Calculated properties

| Crystal | Space group | Functional | Remark | Result |
|---|---|---|---|---|
| Pt₃BaGeSb | Cmcm | r2SCAN | - | unit cell volume 601.0 Å³; number of atoms in the cell 24 |
| GeSb₄Se₇ | P3̄m1 | vdW-DF-cx | - | volume of the unit cell 318.0 Å³; number of atoms in the cell 12 |
| Cu₆Sc₂Ge | C2/m | r2SCAN | - | cell volume (Z = 2) 258.2 Å³ |
| SiP₂ | P2 | r²SCAN+rVV10 | - | volume of the unit cell (Z = 7) 381.8 Å³ |
| Cu₂Li₃P₂ | P4̄m2 | r2SCAN | - | volume of the unit cell 88.90 Å³; number of formula units Z 1 |
| SbTeSe₃ | P1̄ | vdW-DF-cx | - | volume of the conventional unit cell 269.2 Å³; number of atoms in the cell 10 |
| Zn₅Zr | Cmmm | r²SCAN-L | - | unit cell volume 189.4 Å³; number of atoms in the cell 12 |
| WInO₄ | P1̄ | r2SCAN | - | volume of the conventional unit cell 143.2 Å³; number of formula units Z 2; volume per atom 11.93 Å³ |
| Ta2WC3 | C2/m | r2SCAN | - | cell volume 260.5 Å³; number of atoms in the cell 24 |
| Zn₄RhIrSr₂ | Amm2 | PBEsol | - | unit cell volume (Z = 2) 330.6 Å³; volume per atom 20.66 Å³ |
| ZnAu₂Y₂BaSb₄ | I4̄2d | r2SCAN | - | conventional cell volume 1044 Å³; number of formula units Z 4 |
| Fe₂PtRe | C2/m | PET-OMat-S (machine-learned potential) | not the ground state | volume of the conventional unit cell (Z = 4) 205.0 Å³ |